Calculated properties

Within r2SCAN, the scandium palladium hydride ScPd$_3$H$_2$ (space group I4/mmm, No. 139) is found to have a line resistivity at 8 nm linewidth and 300 K (square cross-section, r2SCAN) of 26.1 μΩ-cm.